{"formula": "interface between LaSi and Si(100), with interfacial As", "xc": "r2SCAN", "energy per unit interface area [J/m²]": 0.39}
{"formula": "β-BiI", "sg": "C2/m", "xc": "r²SCAN+rVV10", "heat of formation [eV atom⁻¹]": -0.33, "experiment": "formation enthalpy = -13.33 kcal/mol, or -0.289 eV/atom (298 K)"}
{"formula": "MgIn2SnO6", "sg": "R3, rhombohedral", "case": "holes in the valence band", "xc": "HSE06 with spin–orbit coupling", "peak thermoelectric power factor per relaxation time at 300 K [×10¹⁰ W/(m K² s)]": 23, "peak thermoelectric power factor per relaxation time at 600 K [×10¹⁰ W/(m K² s)]": 32, "peak thermoelectric power factor per relaxation time at 900 K [×10¹⁰ W/(m K² s)]": 32}
{"formula": "Ti2Sn", "sg": "P63/mmc", "case": "at 300 K", "xc": "r2SCAN", "median vg of heat-carrying phonons along the direction of lowest κ [km/s]": 2.1, "median lifetime of the phonons responsible for heat conduction along the hardest heat-flow direction [ps]": 18}
{"formula": "LaZnPO", "sg": "P4/nmm, tetragonal", "case": "(114) slab", "xc": "r2SCAN", "specific surface energy [J/m²]": 0.92}
{"formula": "Ca2Ir3CuGe4", "sg": "P-4m2, tetragonal", "xc": "r2SCAN", "maximum ρλ over the transport axes [×10⁻¹⁶ Ω m²]": 27.9}
{"formula": "Sc3Fe2Si3", "sg": "Cmcm, orthorhombic", "case": "dilute solid solution of chromium", "xc": "r2SCAN", "remark": "it replaces Fe; with a chemical potential of -0.03 eV for the replaced atom", "heat of solution ΔH_sol from the pure element [eV]": 0.32}
{"formula": "YCo2RuGa4", "sg": "R-3m, rhombohedral", "xc": "r2SCAN", "principal EFG component Vzz at the Ru site [×10²¹ V/m²]": -3.27, "Ru quadrupolar asymmetry parameter ηQ": 0.18, "Ru quadrupolar coupling constant CQ (absolute value) [MHz]": 36.4, "highest NQR transition frequency for Ru [MHz]": 10.8}
{"formula": "TlAgCo2Br6", "sg": "C2/c, monoclinic", "xc": "r²SCAN+U+rVV10", "size of the spin moment per cobalt atom with spin-orbit interaction included [Bohr magnetons]": 2.58}
{"formula": "CuMnTe2", "sg": "P-4m2, tetragonal", "xc": "r²SCAN+rVV10", "distance between the nearest copper and tellurium atoms [Å]": 2.55, "distance between the nearest manganese and tellurium atoms [Å]": 2.67}
{"formula": "Y3Ge5", "sg": "Fdd2, orthorhombic", "case": "(101) slab, Ge-terminated, with Ge and Ge beneath", "xc": "r2SCAN", "work function [eV]": 4.00}
{"formula": "Y2MgIr4Ga3", "sg": "P-4m2, tetragonal", "xc": "r2SCAN", "principal EFG component Vzz at the Y site [×10²¹ V/m²]": 1.35, "Y quadrupolar asymmetry parameter ηQ": 0.43, "principal EFG component Vzz at the Mg site [×10²¹ V/m²]": 0.10, "Mg quadrupolar asymmetry parameter ηQ": 0.00, "Mg quadrupolar coupling constant CQ (absolute value) [MHz]": 0.501, "highest NQR transition frequency for Mg [MHz]": 0.150}